Computed values

We ran r2SCAN+rVV10 on La3SnN2 in Pmmn and found that its resistivity–mean free path product along the worst axis is 91.9 ×10⁻¹⁶ Ω m². We ran r2SCAN meta-GGA on Pd5Zn2In in I4/mmm and found that its resistivity–mean free path product along the worst axis is 14.9 ×10⁻¹⁶ Ω m². When Zr3NbV8 in No. 160 is calculated with r2SCAN meta-GGA, the resistivity–mean free path product along the worst axis is 17.6 ×10⁻¹⁶ Ω m² and the spin polarization of the current is 35 %. When Ti2Co3Ge in No. 194 is calculated with r2SCAN meta-GGA, the resistivity–mean free path product along the worst axis is 16.8 ×10⁻¹⁶ Ω m² and the spin polarization of the current is 0.0 %. When Ca2Rh3 in No. 64 is calculated with r2SCAN meta-GGA, the resistivity–mean free path product along the worst axis is 88.9 ×10⁻¹⁶ Ω m² and the spin polarization of the current is -1 %. We ran r2SCAN meta-GGA on YMg2Pd9 in P4/mmm and found that its resistivity–mean free path product along the worst axis is 12.7 ×10⁻¹⁶ Ω m². When Cu2Si in No. 189 is calculated with r2SCAN meta-GGA, the resistivity–mean free path product along the worst axis is 16.8 ×10⁻¹⁶ Ω m². When Ba2LaTeO6 in No. 12 is calculated with r2SCAN meta-GGA, the resistivity–mean free path product along the worst axis is 44.2 ×10⁻¹⁶ Ω m² and the spin polarization of the current is -4 %. When Ag3As2Se4 in C2/c is calculated with r2SCAN meta-GGA, the resistivity–mean free path product along the worst axis is 339 ×10⁻¹⁶ Ω m². We ran r2SCAN meta-GGA on LaRuCuGa2 in No. 129 and found that its resistivity–mean free path product along the worst axis is 20.5 ×10⁻¹⁶ Ω m². When Cs3Ag2ZnF9 in No. 123 is calculated with r2SCAN meta-GGA, the resistivity–mean free path product along the worst axis is 180 ×10⁻¹⁶ Ω m². We ran r2SCAN meta-GGA on Ba2IrSi in No. 164 and found that its resistivity–mean free path product along the worst axis is 69.3 ×10⁻¹⁶ Ω m². When TiFe2Ni9 in No. 123 is calculated with r2SCAN meta-GGA, the resistivity–mean free path product along the worst axis is 23.5 ×10⁻¹⁶ Ω m² and the spin polarization of the current is 37 %. We ran r2SCAN meta-GGA on Sc2Ni2Zn3 in No. 12 and found that its resistivity–mean free path product along the worst axis is 24.7 ×10⁻¹⁶ Ω m². When MnCo5 in No. 123 is calculated with r2SCAN meta-GGA, the resistivity–mean free path product along the worst axis is 9.87 ×10⁻¹⁶ Ω m² and the spin polarization of the current is 63 %. We ran r2SCAN meta-GGA on Zr2AgZn in No. 99 and found that its resistivity–mean free path product along the worst axis is 20.1 ×10⁻¹⁶ Ω m². When Nb2Ga3Al3 in P-4m2 is calculated with r2SCAN meta-GGA, the resistivity–mean free path product along the worst axis is 143 ×10⁻¹⁶ Ω m². When Sr2LaPd in No. 63 is calculated with r2SCAN meta-GGA, the resistivity–mean free path product along the worst axis is 40.3 ×10⁻¹⁶ Ω m² and the spin polarization of the current is -10 %. We ran r2SCAN meta-GGA on BaMg2Ga in No. 129 and found that its resistivity–mean free path product along the worst axis is 51.7 ×10⁻¹⁶ Ω m². We ran r2SCAN meta-GGA on Gd2Co7-type Th2Fe7 and found that its resistivity–mean free path product along the worst axis is 25.7 ×10⁻¹⁶ Ω m² and its spin polarization of the current is 6 %. When ScPdSn2 in No. 123 is calculated with r2SCAN meta-GGA, the resistivity–mean free path product along the worst axis is 12.5 ×10⁻¹⁶ Ω m². When CaCu10Ag in No. 47 is calculated with r2SCAN meta-GGA, the resistivity–mean free path product along the worst axis is 15.3 ×10⁻¹⁶ Ω m². When Sc4In2CN in No. 164 is calculated with r2SCAN meta-GGA, the resistivity–mean free path product along the worst axis is 367 ×10⁻¹⁶ Ω m². When ScCr2B2 in No. 139 is calculated with r2SCAN meta-GGA, the resistivity–mean free path product along the worst axis is 24.8 ×10⁻¹⁶ Ω m². When Th2Ag in No. 140 is calculated with r2SCAN meta-GGA, the resistivity–mean free path product along the worst axis is 14.7 ×10⁻¹⁶ Ω m². We ran r2SCAN meta-GGA on Mg4ZrRh5 in No. 123 and found that its resistivity–mean free path product along the worst axis is 13.5 ×10⁻¹⁶ Ω m². We ran r2SCAN meta-GGA on Ba5Ga5Ge in No. 187 and found that its resistivity–mean free path product along the worst axis is 40.4 ×10⁻¹⁶ Ω m². When Sc4SiTe2Se in No. 10 is calculated with r2SCAN meta-GGA, the resistivity–mean free path product along the worst axis is 36.5 ×10⁻¹⁶ Ω m². When Sr6PtN in No. 12 is calculated with r2SCAN+rVV10, the resistivity–mean free path product along the worst axis is 53.5 ×10⁻¹⁶ Ω m² and the spin polarization of the current is 12 %. When Mn2RhTe6 in P-31m is calculated with r2SCAN+rVV10, the resistivity–mean free path product along the worst axis is 47.8 ×10⁻¹⁶ Ω m². When La2AgGa4Al3 in No. 115 is calculated with r2SCAN meta-GGA, the resistivity–mean free path product along the worst axis is 56.4 ×10⁻¹⁶ Ω m². We ran r2SCAN meta-GGA on Y5PdZn4 in No. 123 and found that its resistivity–mean free path product along the worst axis is 20.9 ×10⁻¹⁶ Ω m².